With HSE06, we obtain for tetragonal Th2LuSi6C2N9 [P4bm] a calculated smallest direct gap of 3.21 eV. Calculations on tetragonal Mg4SSe2Te [P-4m2] with PET-OMat-S (machine-learned potential) yield a formation enthalpy of -1.18 eV/atom. With HSE06, we obtain for CuPdZr2F11 [C2/m] a calculated VBM–CBM gap of 0.32 eV. With r²SCAN+rVV10 shifted to the HSE06 gap, we obtain for tetragonal PdZnCs2Cl6 [I4/mmm] a n∞ of 1.95, an electronic part of the relative permittivity (εel) of 3.79, an index of refraction at 589 nm of 2.08, a zero-frequency electronic birefringence Δn(0) of 0.094, an optical birefringence at 589 nm of 0.069 and a lowest photon energy with direct absorption coefficient α_dir ≥ 1 μm⁻¹ of 2.72 eV.